Simulation summary

With HSE06 + spin-orbit coupling, we obtain for the junction between In0.6875Ga0.3125As0.625Sb0.375 and MgS1−xTex (x = 0.4375) on a (110) InAs substrate a hole barrier from the first layer into the second of 1.396 eV, a computed first layer's gap of 0.167 eV and a computed second layer's gap of 2.732 eV. Calculations on the junction between potassium tantalate and LaAlxSc1−xO3 (x = 0.25) on a (001) KTaO3 substrate with a dielectric-dependent hybrid + spin-orbit coupling yield a hole barrier from the first layer into the second of -0.087 eV, a computed first layer's gap of 3.775 eV and a computed second layer's gap of 6.283 eV. Calculations on the junction between lanthanum gallate and Na0.5Ag0.5Ta0.75Nb0.25O3 on a (001) SrTiO3 substrate with a dielectric-dependent hybrid + spin-orbit coupling yield a hole barrier from the first layer into the second of -0.602 eV, a computed first layer's gap of 5.777 eV and a computed second layer's gap of 3.135 eV. Calculations on the junction between Hg0.125Mg0.875S0.5625Te0.4375 and indium arsenide on a (110) InAs substrate with HSE06 + spin-orbit coupling yield a hole barrier from the first layer into the second of -0.883 eV, a computed first layer's gap of 2.156 eV and a computed second layer's gap of 0.300 eV. Calculations on the junction between In0.5Al0.5As0.875P0.125 and AlP1−xSbx (x = 0.5625) on a (001) InP substrate with HSE06 + spin-orbit coupling yield a hole barrier from the first layer into the second of -0.270 eV, a computed first layer's gap of 1.506 eV and a computed second layer's gap of 1.367 eV. With HSE06 + spin-orbit coupling, we obtain for the junction between MgxZn1−xO (x = 0.25) and MgxZn1−xO (x = 0.375) on a (0001) GaN substrate (remark: this method failed a lab check: barrier for holes) a hole barrier from the first layer into the second of 0.126 eV. With a dielectric-dependent hybrid + spin-orbit coupling, we obtain for the junction between CaHfxGe1−xO3 (x = 0.5) and sodium tantalate on a (001) CaHf0.5Ge0.5O3 substrate a hole barrier from the first layer into the second of -0.112 eV, a computed first layer's gap of 7.057 eV and a computed second layer's gap of 4.487 eV. Calculations on the junction between InxGa1−xN (x = 0.125) and InxAl1−xN (x = 0.375) on a (0001) In0.125Ga0.875N substrate with HSE06 + spin-orbit coupling (remark: this method failed a lab check: barrier for holes) yield a hole barrier from the first layer into the second of 0.127 eV. With a dielectric-dependent hybrid + spin-orbit coupling, we obtain for La0.5Bi0.5Al0.25Sc0.75O3/BiAl0.25Sc0.75O3 on Sr0.5Pb0.5TiO3(001) a hole barrier from the first layer into the second of -0.116 eV, a computed first layer's gap of 3.657 eV and a computed second layer's gap of 3.381 eV. With HSE06 + spin-orbit coupling, we obtain for the junction between InxGa1−xAs (x = 0.5625) and In0.3125Al0.6875As0.875P0.125 on a (001) InP substrate a hole barrier from the first layer into the second of 0.331 eV and a computed first layer's gap of 0.601 eV. Calculations on the junction between β-Al0.25In0.25Ga1.5O3 and β-AlxIn1−xGaO3 (x = 0.5) on a (−201) β-Al0.5In0.5GaO3 substrate with a dielectric-dependent hybrid + spin-orbit coupling (remark: this method failed a lab check: barrier for holes) yield a hole barrier from the first layer into the second of -0.230 eV. Calculations on the junction between β-AlxIn1−xGaO3 (x = 0.5) and β-AlInxGa1−xO3 (x = 0.5) on a (010) β-AlIn0.5Ga0.5O3 substrate with a dielectric-dependent hybrid + spin-orbit coupling (remark: this method failed a lab check: barrier for holes) yield a hole barrier from the first layer into the second of 0.279 eV. With HSE06 + spin-orbit coupling, we obtain for the junction between germanium and GaAs1−xPx (x = 0.375) on a (110) GaAs substrate a hole barrier from the first layer into the second of 0.696 eV, a computed first layer's gap of 0.711 eV and a computed second layer's gap of 1.55 eV. Calculations on Hg0.0625Mg0.9375S/Ge on Ge(110) with HSE06 + spin-orbit coupling yield a hole barrier from the first layer into the second of -2.91 eV, a computed first layer's gap of 3.79 eV and a computed second layer's gap of 0.716 eV. With HSE06 + spin-orbit coupling, we obtain for the junction between In0.25Al0.3125Ga0.4375P and InxAl1−xP (x = 0.4375) on a (001) GaAs substrate a hole barrier from the first layer into the second of 0.255 eV, a computed first layer's gap of 1.984 eV and a computed second layer's gap of 2.177 eV. Calculations on the junction between gallium arsenide and Zn0.375Mg0.625S0.5Se0.5 on a (110) GaAs substrate with HSE06 + spin-orbit coupling yield a hole barrier from the first layer into the second of 1.76 eV, a computed first layer's gap of 1.30 eV and a computed second layer's gap of 3.37 eV. Calculations on the junction between MgS1−xTex (x = 0.125) and InxGa1−xAs (x = 0.25) on a (110) GaAs substrate with HSE06 + spin-orbit coupling yield a hole barrier from the first layer into the second of -1.770 eV, a computed first layer's gap of 3.440 eV and a computed second layer's gap of 0.976 eV. With HSE06 + spin-orbit coupling, we obtain for the junction between gallium arsenide and zinc selenide on a (110) GaAs substrate a hole barrier from the first layer into the second of 0.945 eV, a computed first layer's gap of 1.304 eV and a computed second layer's gap of 2.318 eV. In the lab, the interface of GaAs with ZnSe shows a valence band offset of 0.96 eV (GaAs's edge is the higher). With a dielectric-dependent hybrid + spin-orbit coupling, we obtain for K0.5Na0.5TaO3/KNbO3 on K0.5Na0.5TaO3(001) a hole barrier from the first layer into the second of -0.188 eV, a computed first layer's gap of 3.946 eV and a computed second layer's gap of 2.956 eV. Calculations on the junction between SrZrxHf1−xO3 (x = 0.25) and strontium stannate on a (001) SrSnO3 substrate with a dielectric-dependent hybrid + spin-orbit coupling yield a hole barrier from the first layer into the second of 0.131 eV, a computed first layer's gap of 6.240 eV and a computed second layer's gap of 4.281 eV. Calculations on the junction between lead zirconate and lanthanum scandate on a (001) LaScO3 substrate with a dielectric-dependent hybrid + spin-orbit coupling yield a hole barrier from the first layer into the second of 0.848 eV, a computed first layer's gap of 3.413 eV and a computed second layer's gap of 6.168 eV. Calculations on the junction between β-(AlxGa1−x)2O3 (x = 0.125) and β-AlxIn1−xGaO3 (x = 0.75) on a (001) β-Al0.25Ga1.75O3 substrate with a dielectric-dependent hybrid + spin-orbit coupling (remark: this method failed a lab check: barrier for holes) yield a hole barrier from the first layer into the second of 0.049 eV. Calculations on β-AlGaO3/β-Al0.25Ga1.75O3 on β-AlGaO3(001) with a dielectric-dependent hybrid + spin-orbit coupling (remark: this method failed a lab check: barrier for holes) yield a hole barrier from the first layer into the second of -0.110 eV. Calculations on the junction between lead titanate and calcium stannate on a (001) La0.5Bi0.5ScO3 substrate with a dielectric-dependent hybrid + spin-orbit coupling yield a hole barrier from the first layer into the second of 1.86 eV, a computed first layer's gap of 2.30 eV and a computed second layer's gap of 4.59 eV.